First-principles data

r2SCAN run on TaNb3V2C3 (P3m1) finished: unit cell volume = 117.0 Å³, number of atoms in the cell = 9
Tersoff (force field) run on Ge5Si (P3m1) finished: conventional cell volume = 133.0 Å³, number of atoms in the cell = 6
r2SCAN run on LiBeN (R-3m) finished: unit-cell volume (hexagonal axes) = 127.1 Å³, number of formula units Z = 6, volume per atom = 7.060 Å³
r2SCAN run on InAl5As3P3 (P3m1) finished: unit cell volume (Z = 1) = 269.7 Å³, volume per atom = 22.48 Å³
PBEsol run on γ-aluminum hydride finished: cell volume V = 226.8 Å³, number of atoms in the cell = 24, volume per atom = 9.448 Å³
r2SCAN run on Ti3GeN (Cmcm) finished: cell volume V (20 atoms) = 267.4 Å³, volume per atom = 13.37 Å³
r²SCAN+rVV10 run on ScNbFeSiGe (Cm) finished: unit-cell volume = 309.5 Å³, number of atoms in the cell = 20
MS-B86bl run on LaTi2NiPd (I4mm) finished: volume of the conventional unit cell = 194.6 Å³, number of atoms in the cell = 10
SevenNet-l3i5 (machine-learned potential) run on AgBiOTe (P4/nmm) finished: unit cell volume = 174.3 Å³, number of formula units Z = 2
rMS-RPBEl run on Ba3BiO (Pm-3m) finished: cell volume = 165.5 Å³, number of formula units Z = 1, volume per atom = 33.09 Å³
r²SCAN+U run on Sr3TiNb2O9 (P-3m1) finished: cell volume = 191.7 Å³, number of formula units Z = 1
PBEsol run on ZrTaSi (I4/mmm) finished: cell volume (Z = 4) = 212.8 Å³
PBEsol run on Sb2AlP2As (P3m1) (remark: doubtful: it relaxed to a cell whose proportions differ from the given one's by over 8%) finished: unit cell volume (Z = 1) = 165.9 Å³
r²SCANh run on NaBi3O6 (R3) finished: cell volume (hexagonal axes) = 450.0 Å³, number of formula units Z = 3, volume per atom = 15.00 Å³
PBEsol run on ZrPd5 (Cmmm) finished: unit cell volume (12 atoms) = 183.9 Å³, volume per atom = 15.32 Å³
PBE run on Cu3TiSe3I (R3m) finished: unit cell volume (hexagonal axes, Z = 3) = 591.4 Å³
r²SCAN+rVV10 run on Pb3Bi2Se2S4 (R-3m) finished: conventional cell volume (hexagonal axes, 33 atoms) = 892.0 Å³, volume per atom = 27.03 Å³
r2SCAN run on VSb2 (vanadium diantimonide) (Fddd) finished: unit cell volume = 1000 Å³, number of formula units Z = 16, volume per atom = 20.84 Å³
r²SCAN+rVV10 run on SrGeS3 (C2/m) finished: unit cell volume = 480.6 Å³, number of formula units Z = 4
PBEsol run on Cs2SrZn2Se4 (C2/m) finished: unit-cell volume = 543.7 Å³, number of formula units Z = 2
r²SCAN+rVV10 run on La3LuCr4C2Si4 (Amm2) finished: volume of the conventional unit cell = 490.6 Å³, number of formula units Z = 2
r2SCAN run on Ra2SrV2O8 (R3m) finished: cell volume V (hexagonal axes, 39 atoms) = 624.0 Å³
LDA run on MnNiS2 (P-4m2) finished: unit cell volume = 60.66 Å³, number of atoms in the cell = 4
r²SCAN+rVV10 run on RaInSb (Pnma) finished: volume of the conventional unit cell (Z = 4) = 461.4 Å³